DFT results

r2SCAN gives orthorhombic Sc2ZrCo (space group Cmcm) an interband part of Im ε(ω) at a photon energy of 3 eV of 14 and an interband part of Im ε(ω) at a photon energy of 5 eV of 6.8.
r2SCAN+rVV10 gives ullmannite-type BiIrSe a density ρ of 12.62 g/cc, a ΔE vs. competing phases of -79 meV per atom and a cohesive energy per atom of 4.57 eV/atom. Measurements on it find a density of 12.82 g/cm³ (pyrite type, 298 K, ordered, X-ray density).
r2SCAN+U+rVV10 gives monoclinic Cu2RhBr6 (space group C2/m) a per-atom electron population of the occupied Cu(3d) states of 9.7, an E_F-referenced center of mass of the occupied Cu 3d partial DOS of -2.82 eV, a per-atom electron population of the occupied Rh(4d) states of 7.8, an E_F-referenced center of mass of the occupied Rh 4d partial DOS of -2.99 eV, a per-atom electron population of the occupied Br(4p) states of 5.3 and an E_F-referenced center of mass of the occupied Br 4p partial DOS of -3.38 eV.
r2SCAN+SOC predicts that electrons in AgInZrS4 (space group Imma) (remark: The undoped crystal's own electrons and holes change the coefficient by 10 μV/K or more up to 10¹⁸ per cm³ at 900 K, and the second set's often at heavier doping and lower temperature too. Those values hang on the gap, and on giving electrons and holes the same relaxation time. r2SCAN usually makes a gap too narrow. HSE06 gives these bands a gap of 1.45 eV) has an absolute Seebeck coefficient S(T = 600 K) at doping level N = 1e+18 cm⁻³ of -486 μV K⁻¹, an absolute Seebeck coefficient S(T = 600 K) at doping level N = 1e+19 cm⁻³ of -293 μV K⁻¹, an absolute Seebeck coefficient S(T = 600 K) at doping level N = 1e+20 cm⁻³ of -133 μV K⁻¹ and an absolute Seebeck coefficient S(T = 600 K) at doping level N = 1e+21 cm⁻³ of -85 μV K⁻¹.